{"compound": "CsKNa", "space_group": "Imma", "method": "r2SCAN+rVV10", "unit cell volume [Å³]": 869.8, "number of formula units Z": 4, "volume per atom [Å³]": 72.48}
{"compound": "BaAlGaO4", "space_group": "Cc, monoclinic", "method": "PBEsol", "unit cell volume (28 atoms) [Å³]": 423.9}
{"compound": "dititanium trioxide", "space_group": "R3m, rhombohedral", "method": "PBEsol", "unit cell volume (hexagonal axes, 15 atoms) [Å³]": 160.9}
{"compound": "La5B2O2N4", "space_group": "C2/m, monoclinic", "method": "r2SCAN+rVV10", "unit cell volume (Z = 2) [Å³]": 391.8}
{"compound": "Ba2CuMn2F14", "space_group": "C2/c, monoclinic", "method": "r2SCAN+U", "unit cell volume (76 atoms) [Å³]": 1085, "volume per atom [Å³]": 14.28}
{"compound": "Re2OsC", "space_group": "P-6m2, hexagonal", "method": "r2SCAN", "unit cell volume (4 atoms) [Å³]": 48.64}
{"compound": "In4AlGa3P6As2", "space_group": "Pm, monoclinic", "method": "GFN1-xTB (tight binding)", "unit cell volume [Å³]": 388.8, "number of formula units Z": 1}
{"compound": "ScCrRh6C", "space_group": "F-43m, cubic", "method": "PBE", "unit cell volume [Å³]": 492.5, "number of atoms in the cell": 36}
{"compound": "rock-salt titanium(III) nitride", "method": "AM05", "unit cell volume (Z = 4) [Å³]": 74.43, "volume per atom [Å³]": 9.304}
{"compound": "Li2MoO3(TeO3)", "space_group": "P21/c, monoclinic", "method": "r2SCAN", "unit cell volume (Z = 4) [Å³]": 488.8}
{"compound": "WMoIrCu5", "space_group": "Amm2, orthorhombic", "method": "r2SCAN", "unit cell volume [Å³]": 209.4, "number of atoms in the cell": 16, "volume per atom [Å³]": 13.09}
{"compound": "CsInBr2", "space_group": "C2/c, monoclinic", "method": "r2SCAN", "unit cell volume (Z = 4) [Å³]": 677.0}
{"compound": "Zn3Al", "space_group": "P-6m2, hexagonal", "method": "HISS", "unit cell volume (4 atoms) [Å³]": 61.90}
{"compound": "BaZnAl2", "space_group": "R-3m, rhombohedral", "method": "r2SCAN", "unit cell volume (hexagonal axes) [Å³]": 314.0, "number of formula units Z": 3}
{"compound": "Zn2OSe", "space_group": "I-42d, tetragonal", "method": "r2SCAN", "unit cell volume [Å³]": 262.6, "number of atoms in the cell": 16}
{"compound": "WVIr2", "space_group": "P4/mmm, tetragonal", "method": "r2SCAN", "unit cell volume [Å³]": 57.16, "number of formula units Z": 1, "volume per atom [Å³]": 14.29}